PET-OMat-S (machine-learned potential) run on ZrTi5W2Zn4 in I4/mmm finished: elastic constant C44 = 58.47 GPa, Poisson's ratio (Hill average) = 0.327, longitudinal speed of sound in a polycrystal = 4.762 km/s, transverse speed of sound in a polycrystal = 2.415 km/s, elastic Debye temperature = 316.9 K